{"compound": "TiInMn₂Te₅", "space_group": "P3, no. 143", "method": "r2SCAN+rVV10", "unit-cell volume (72 atoms) [Å³]": 2204}
{"compound": "RhCo2Ag", "space_group": "P3m1", "method": "SCAN", "cell volume V (Z = 1) [Å³]": 52.36}
{"compound": "CsCl-type nickel monosilicide", "method": "DFT-PBE", "unit cell volume (2 atoms) [Å³]": 22.84, "volume per atom [Å³]": 11.42}
{"compound": "Ga₃Al₅Sb₄As₄", "space_group": "Cm, no. 8", "method": "DFT-PBEsol", "unit cell volume [Å³]": 842.2, "number of formula units Z": 2}
{"compound": "Ga₄NiSr", "space_group": "Cmcm, no. 63", "method": "DFT-r2SCAN", "cell volume [Å³]": 441.8, "number of atoms in the cell": 24, "volume per atom [Å³]": 18.41}
{"compound": "CdSiN₂", "space_group": "R3m, no. 160", "method": "DFT-r2SCAN", "volume of the unit cell (hexagonal axes) [Å³]": 146.5, "number of atoms in the cell": 12}
{"compound": "Sn₃Sc₅", "space_group": "P6₃/mcm, no. 193", "method": "PET-OMat (a learned potential that was trained on PBE), at its own relaxed structure and not DFT's", "unit cell volume [Å³]": 377.1, "number of atoms in the cell": 16, "volume per atom [Å³]": 23.57}
{"compound": "Sc13S16", "space_group": "R-3m", "method": "DFT-r2SCAN", "volume of the unit cell (hexagonal axes, Z = 3) [Å³]": 1724}
{"compound": "silver gallium disulfide", "space_group": "P3m1, no. 156", "method": "OFR2", "cell volume [Å³]": 73.96, "number of atoms in the cell": 4, "volume per atom [Å³]": 18.49}
{"compound": "ZnHg₃MgTe₅", "space_group": "R3m, no. 160", "method": "DFT-PBEsol", "conventional cell volume (hexagonal axes) [Å³]": 988.4, "number of formula units Z": 3}
{"compound": "FeNiMgO₄", "space_group": "Imma, no. 74", "method": "r2SCAN+U", "unit cell volume (Z = 4) [Å³]": 290.4}
{"compound": "CsIn2AsS2", "space_group": "P-4m2", "method": "r2SCAN+rVV10", "conventional cell volume [Å³]": 174.1, "number of formula units Z": 1, "volume per atom [Å³]": 29.02}
{"compound": "hcp cobalt metal", "method": "PET-OMat-S (machine-learned potential)", "unit cell volume (2 atoms) [Å³]": 21.58, "volume per atom [Å³]": 10.79}
{"compound": "stannic selenide", "space_group": "Fd3̄m, no. 227", "method": "DFT-PBE", "unit cell volume [Å³]": 1353, "number of atoms in the cell": 48}
{"compound": "W₅Nb₂", "space_group": "C2/m, no. 12", "method": "PET-OMat-S (machine-learned potential)", "conventional cell volume [Å³]": 233.6, "number of atoms in the cell": 14}
{"compound": "Cd3Y2In3", "space_group": "P-6m2", "method": "DFT-PBEsol", "cell volume [Å³]": 206.0, "number of formula units Z": 1, "volume per atom [Å³]": 25.75}
{"compound": "BGO (bismuth orthogermanate)", "method": "optB86b-vdW", "cell volume V (Z = 4) [Å³]": 1168, "volume per atom [Å³]": 15.37}
{"compound": "AuPdCa₂", "space_group": "Fm3̄m, no. 225", "method": "PET-OMAD-S (machine-learned potential)", "cell volume V (16 atoms) [Å³]": 348.9}
{"compound": "AuLa₂Si", "space_group": "Amm2, no. 38", "method": "DFT-r2SCAN", "volume of the conventional unit cell (Z = 2) [Å³]": 218.7, "volume per atom [Å³]": 27.34}
{"compound": "Zn₁₁Nd", "space_group": "I4₁/amd, no. 141", "method": "DFT-r2SCAN", "unit cell volume [Å³]": 742.6, "number of formula units Z": 4, "volume per atom [Å³]": 15.47}
{"compound": "AgPdLaSi₂", "space_group": "I4̄m2, no. 119", "method": "DFT-r2SCAN", "conventional cell volume (Z = 2) [Å³]": 189.6}
{"compound": "SnPb₄Te₅", "space_group": "R3̄m, no. 166", "method": "r2SCAN+rVV10", "volume of the conventional unit cell (hexagonal axes) [Å³]": 1011, "number of formula units Z": 3}
{"compound": "Zn₄CdMgSe₆", "space_group": "Cm, no. 8", "method": "DFT-r2SCAN", "unit cell volume [Å³]": 583.0, "number of atoms in the cell": 24}
{"compound": "CaSr₂AsPO₈", "space_group": "R3m, no. 160", "method": "MACE-MPA-0 (machine-learned potential)", "conventional cell volume (hexagonal axes) [Å³]": 527.6, "number of formula units Z": 3}
{"compound": "ZnMgCaN₂", "space_group": "P3m1, no. 156", "method": "DFT-HSE06", "unit cell volume (5 atoms) [Å³]": 63.10}
{"compound": "ordered CdS₀.₄Se₀.₄Te₀.₂", "space_group": "I4̄m2, no. 119", "method": "Stillinger-Weber (force field)", "volume of the conventional unit cell (20 atoms) [Å³]": 552.7}
{"compound": "Ga₂Cu₈ScGd", "space_group": "P4̄m2, no. 115", "method": "DFT-PBEsol", "volume of the unit cell (12 atoms) [Å³]": 167.6, "volume per atom [Å³]": 13.97}
{"compound": "Li₇CuO₁₁", "space_group": "Cm, no. 8", "method": "DFT-PBE", "cell volume V [Å³]": 351.1, "number of formula units Z": 2}
{"compound": "Zn₂Hg₂Cd₃Se₇", "space_group": "R3m, no. 160", "method": "PET-OMat-S (machine-learned potential)", "unit cell volume (hexagonal axes) [Å³]": 1190, "number of formula units Z": 3}
{"compound": "cubic dicalcium stannide", "method": "DFT (LDA)", "cell volume V [Å³]": 400.1, "number of formula units Z": 4}
{"compound": "CoVGe", "space_group": "Pnma, no. 62", "method": "DFT-r2SCAN", "unit cell volume (12 atoms) [Å³]": 155.6}
{"compound": "Ir2Rh2Cu", "space_group": "Cm", "method": "DFT-HSE06", "unit-cell volume (10 atoms) [Å³]": 133.8, "volume per atom [Å³]": 13.38}